Simulation summary

| Crystal | Space group | Functional | Result |
|---|---|---|---|
| Mg$_2$RhZn | Cmcm | r²SCAN | volume of the conventional unit cell 265.0 Å³; number of formula units Z 4; volume per atom 16.56 Å³ |
| ZnCdSe$_2$O$_6$ | P2$_1$/c | SevenNet-0 (machine-learned potential) | volume of the unit cell 263.9 Å³; number of formula units Z 2 |
| MnFeSi | P3m1 | r²SCAN | conventional cell volume (6 atoms) 63.84 Å³ |
| Ni3Au2AgPb2 | Amm2 | GGA-PBEsol | volume of the unit cell (Z = 2) 280.6 Å³ |